{"formula": "Y2Co5P2", "sg": "P4/mmm", "xc": "r²SCAN+rVV10", "remark": "doubtful", "electronic density of states near the Fermi level (within about 0.2 eV) [states/eV per atom]": 0.384}
{"formula": "HfZr₃Pt₂N₂", "sg": "No. 156", "xc": "vdW-DF-cx", "electronic density of states near the Fermi level (within about 0.2 eV) [states/eV per atom]": 0.741}
{"formula": "LaPtPb₂Si", "sg": "No. 107", "xc": "HSE12", "electronic density of states near the Fermi level (within about 0.2 eV) [states/eV per atom]": 0.234}
{"formula": "La4GeAsTe2", "sg": "P2/m", "xc": "r²SCAN+SOC", "electronic density of states near the Fermi level (within about 0.2 eV) [states/eV per atom]": 0.327}
{"formula": "InVSe2", "sg": "P-6m2", "case": "+2.25% shear strain between [0001] and [1-100]", "xc": "SCAN", "electronic density of states near the Fermi level (within about 0.2 eV) [states/eV per atom]": 0.562, "Fermi velocity averaged over the Fermi surface [10⁵ m/s]": 3.570}
{"formula": "Mo₄Rh₃Pt", "sg": "No. 35", "xc": "optPBE-vdW", "electronic density of states near the Fermi level (within about 0.2 eV) [states/eV per atom]": 0.674}
{"formula": "Ta₂WGeSi₅", "sg": "No. 5", "xc": "r2SCAN", "electronic density of states near the Fermi level (within about 0.2 eV) [states/eV per atom]": 0.223}
{"formula": "LaRuP", "sg": "No. 194", "xc": "SCAN", "remark": "doubtful: the average over energy may be far from the value at the Fermi level itself, and can even change the other way", "electronic density of states near the Fermi level (within about 0.2 eV) [states/eV per atom]": 0.835}
{"formula": "Ga₃Al₂N₄P", "sg": "No. 160", "xc": "r²SCAN+D3(BJ)", "electronic density of states near the Fermi level (within about 0.2 eV) [states/eV per atom]": 0.067}
{"formula": "PdGa₂", "sg": "No. 225", "xc": "r2SCAN", "electronic density of states near the Fermi level (within about 0.2 eV) [states/eV per atom]": 0.353, "Fermi velocity averaged over the Fermi surface [10⁵ m/s]": 11.61, "Voigt–Reuss–Hill shear modulus [GPa]": 16.41, "VRH Young's modulus [GPa]": 46.93, "single-crystal elastic constant C11 [GPa]": 126.9, "single-crystal elastic constant C12 [GPa]": 103.4}
{"formula": "Al₅N₂Sb₃", "sg": "No. 8", "xc": "WC", "electronic density of states near the Fermi level (within about 0.2 eV) [states/eV per atom]": 0.231}
{"formula": "Ti₃TaC₂N₂", "sg": "No. 166", "case": "under biaxial strain of +2.25% in the (10-10) plane", "xc": "r2SCAN", "electronic density of states near the Fermi level (within about 0.2 eV) [states/eV per atom]": 0.351}
{"formula": "Ru₃Ni", "sg": "No. 25", "xc": "vdW-DF-cx", "electronic density of states near the Fermi level (within about 0.2 eV) [states/eV per atom]": 1.022, "Fermi velocity averaged over the Fermi surface [10⁵ m/s]": 3.510}
{"formula": "Sc₅Al", "sg": "No. 189", "xc": "PBEsol", "electronic density of states near the Fermi level (within about 0.2 eV) [states/eV per atom]": 1.723}
{"formula": "Co2FeGa", "sg": "Fm-3m", "xc": "HSEsol", "electronic density of states near the Fermi level (within about 0.2 eV) [states/eV per atom]": 0.558, "electron spin polarization in an energy window around EF [%]": -53.84, "Voigt–Reuss–Hill shear modulus [GPa]": 57.63, "VRH Young's modulus [GPa]": 151.7, "single-crystal elastic constant C11 [GPa]": 214.3, "single-crystal elastic constant C12 [GPa]": 99.23}
{"formula": "MgLa₂CoCd", "sg": "No. 123", "xc": "AM05", "electronic density of states near the Fermi level (within about 0.2 eV) [states/eV per atom]": 0.831}
{"formula": "cupric oxide (CuO)", "sg": "No. 129", "xc": "LDA", "electronic density of states near the Fermi level (within about 0.2 eV) [states/eV per atom]": 0.474, "Fermi velocity averaged over the Fermi surface [10⁵ m/s]": 4.985}
{"formula": "RhPt₃Zn₄", "sg": "No. 123", "xc": "r²SCAN+SOC", "electronic density of states near the Fermi level (within about 0.2 eV) [states/eV per atom]": 0.191}
{"formula": "La₃As₂Bi", "sg": "No. 164", "xc": "r2SCAN", "electronic density of states near the Fermi level (within about 0.2 eV) [states/eV per atom]": 0.106, "Voigt–Reuss–Hill shear modulus [GPa]": 37.45, "VRH Young's modulus [GPa]": 93.62, "single-crystal elastic constant C11 [GPa]": 107.9, "single-crystal elastic constant C12 [GPa]": 33.51, "single-crystal elastic constant C13 [GPa]": 44.78}
{"formula": "PtGeSi", "sg": "No. 44", "xc": "PBEsol", "electronic density of states near the Fermi level (within about 0.2 eV) [states/eV per atom]": 0.404, "Fermi velocity averaged over the Fermi surface [10⁵ m/s]": 8.605}
{"formula": "MoVS₄", "sg": "No. 187", "xc": "LDA", "electronic density of states near the Fermi level (within about 0.2 eV) [states/eV per atom]": 0.540, "max. atomic spin moment ms [μ_B]": 0.000}
{"formula": "Zr₂NbB₆", "sg": "No. 191", "xc": "LDA (VWN)+SOC", "electronic density of states near the Fermi level (within about 0.2 eV) [states/eV per atom]": 0.211}
{"formula": "Ca2LaPt2PdSn3", "sg": "Amm2", "xc": "r2SCAN", "electronic density of states near the Fermi level (within about 0.2 eV) [states/eV per atom]": 0.468, "Voigt–Reuss–Hill shear modulus [GPa]": 39.14, "VRH Young's modulus [GPa]": 102.2, "Poisson's ratio (Hill)": 0.305, "polycrystalline longitudinal sound velocity [km s⁻¹]": 4.007, "polycrystalline transverse sound velocity [km s⁻¹]": 2.122}
{"formula": "WAl₈", "sg": "No. 139", "xc": "rev-vdW-DF2", "electronic density of states near the Fermi level (within about 0.2 eV) [states/eV per atom]": 0.492}